First-principles data

Rb$_2$HfBr$_2$Cl$_4$ in No. 139 | hybrid DFT (HSE06) | calculated bandgap 4.80 eV
Ba$_2$SrZr$_2$TiO$_9$ in No. 164 | GW (G₀W₀@r2SCAN) | calculated bandgap 4.29 eV
CaMgPd, thin film exposing the (100) face, about 14 Å thick, with Cd for the outermost Mg | hybrid DFT (HSE06) | calculated bandgap 0.00 eV
potassium iron disulfide in No. 15 | DFT (r2SCAN) | calculated bandgap 1.26 eV; vs expt.: band gap 0.35 eV
Hf$_3$Se$_2$ in No. 139, +1% uniaxial strain along [110] | DFT (r2SCAN) | calculated bandgap 0.00 eV
V2Rh2In in I4/mmm, on the lattice of Ta2Rh2In | hybrid DFT (HSE06) | calculated bandgap 0.00 eV
Pb$_4$La$_4$Ti$_7$O$_{24}$ in No. 139 | r2SCANh | calculated bandgap 2.67 eV
BaZr$_4$Si$_2$ in No. 41 | DFT (r2SCAN) | calculated bandgap 0.00 eV
Zr$_2$PdZn$_3$In$_2$ in No. 115 | hybrid DFT (HSE06) | calculated bandgap 0.00 eV
Sr$_3$BiAs in No. 14 | hybrid DFT (HSE06) | calculated bandgap 0.84 eV
Cd$_5$Be$_3$S$_7$Te in No. 8 | r2SCAN0 | calculated bandgap 3.31 eV
Li$_2$In$_2$TeS$_3$ in No. 5 | r2SCAN+rVV10 | calculated bandgap 2.24 eV
NiTaO4 in I41md | r2SCAN+U | calculated bandgap 0.83 eV
LiBaScAs$_2$ in No. 119, on the lattice of LiBaScP2 | DFT (r2SCAN) | calculated bandgap 0.89 eV
NbNi$_4$Cu in No. 216 | DFT (r2SCAN) | calculated bandgap 0.00 eV
barium cerium oxide in No. 148 | hybrid DFT (HSE06) | calculated bandgap 4.17 eV; vs expt.: BaCeO3 (Pnma): optical gap 3.1 eV (powder, onset of absorption edge, air-annealed, optical transmission)
Ca$_2$AsF in No. 59 | hybrid DFT (HSE06) | calculated bandgap 1.76 eV
AlBN2 in Cm | MN15 | calculated bandgap 5.81 eV
Sc$_3$Bi$_2$Br$_2$ in No. 166 | r2SCAN+D4 | calculated bandgap 0.00 eV
MgZnSi$_2$P$_4$ in No. 82 | r2SCAN+rVV10 | calculated bandgap 1.54 eV
C$_{14}$H$_{13}$BrO$_4$ in No. 2 | hybrid DFT (HSE06) | calculated bandgap 3.96 eV
Zn$_2$WMoO$_6$ in No. 14 | hybrid DFT (HSE06) | calculated bandgap 1.31 eV
MgZnSe$_2$ in No. 122 | DFT (r2SCAN) | calculated bandgap 2.59 eV
calcium metaborate in No. 66 | DD-r2SCANH | calculated bandgap 9.25 eV